First-principles data

Sr₅MoO₈ (strontium molybdenum oxide) in Pnnm, no. 58 | r2SCAN | unit cell volume (28 atoms) 436.5 Å³
NaRh₆Ge₄ (sodium rhodium germanide) in P-6m2, no. 187 | r2SCAN | unit cell volume (11 atoms) 167.9 Å³